With hybrid DFT (HSE06), we obtain for a P substitutional next to a P substitutional in Si a (2+/+) double donor level above the valence band of 0.42 eV, a (2+/+) double donor level below the conduction band of 0.72 eV, a (+/0) donor level above the valence band of 0.67 eV and a (+/0) donor level below the conduction band of 0.48 eV.
With r²SCAN with HSE06 band edges, we obtain for H at an interstitial site in wurtzite BeTe (in the growth that favours it most) a midgap formation energy of 1.56 eV.
Calculations on MoSeTe/WSTe bilayer with HSE06 with r²SCAN's spin-orbit shift yield a theoretical bandgap of WSTe of 1.65 eV and a theoretical bandgap of MoSeTe of 1.59 eV.
With r²SCAN with spin–orbit coupling, we obtain for Ca₂MgWO₆ (space group C2/m) a valence-band spin splitting of 0.00 meV, a valence-band spin-splitting coefficient α of 0.00 eV Å, a conduction band spin-splitting energy of 0.00 meV and a conduction-band spin-splitting coefficient α of 0.00 eV Å.
With DFT (r2SCAN), we obtain for Th₂N₂Te (space group I4/mmm) a magnitude of CQ(N) of 0.347 MHz, a max. NQR freq. (N) of 0.260 MHz, a zz component of the Te electric-field-gradient tensor in its principal axis system of -1.63 ×10²¹ V/m² and an electric field gradient asymmetry η at the tellurium nucleus of 0.00.
With MS-B86bl, we obtain for ScAl₃ (space group R-3m) (on the lattice of YAl3) a theoretical bandgap of 0.00 eV.
With DFT (PBEsol), we obtain for SrInF₆ (space group Fm-3m) a Voigt-Reuss-Hill Poisson ratio ν_VRH of 0.373.
With PBEsol+U, we obtain for NiSnF6 (space group R-3) (at 10 GPa) a largest on-site spin moment of 1.780 μ_B.
With DFT (r2SCAN), we obtain for the (11-20) surface of Li2Mg3Si2 (space group R3m) a surface energy σ of 0.84 J m⁻².
With DFT (r2SCAN), we obtain for InNb₃O₉ (space group P2₁) a magnetization M of 0.00 μB per atom.
Calculations on Fe₆TlGe (space group P4/mmm) with DFT (PBEsol) yield a N(E) within ~0.2 eV of EF of 0.565 states/eV per atom, a spin polarisation in the vicinity of the Fermi level of -61.77 %, a G_VRH of 66.38 GPa, a Hill-averaged Young's modulus of 178.0 GPa, an elastic stiffness coefficient c11 of 246.5 GPa and an elastic stiffness coefficient c12 of 139.5 GPa.
With hybrid DFT (HSE06), we obtain for a substitutional O impurity at the N site in MgNH (space group P6/m) (site 6j at 0.14 0.63 0) a (+/−) transition level above the valence band of 2.95 eV and a (+/−) transition level below the conduction band of 0.56 eV.
Calculations on conduction electrons in Rb₄H₄Te₂O₁₀·10H₂O (space group P-1) with r²SCAN with spin–orbit coupling yield a thermopower S with 1e+18 carriers/cm³ at room temperature of -468 μV/K, a thermopower S with 1e+19 carriers/cm³ at room temperature of -273 μV/K, a thermopower S with 1e+20 carriers/cm³ at room temperature of -108 μV/K and a thermopower S with 1e+21 carriers/cm³ at room temperature of -23 μV/K.
Calculations on C₁₆H₁₁N₃O₂ (space group P-1) with r²SCAN+rVV10 yield a number of 2p electrons per carbon atom in filled states of 2.7, a band center ε_2p − E_VBM of occupied C states of -5.25 eV, a number of 1s electrons per hydrogen atom in filled states of 0.7, a band center ε_1s − E_VBM of occupied H states of -6.22 eV, a number of 2p electrons per oxygen atom in filled states of 4.5 and a band center ε_2p − E_VBM of occupied O states of -4.67 eV.
With r²SCAN+rVV10, we obtain for InSn(BF₄)F₂ (space group C2) a density of 3.42 g/cm^3.
Calculations on NaCrHfO₄ (space group Imma) with r²SCAN+U yield an energy offset ΔE to the next same-spin valence band of 0.00 eV.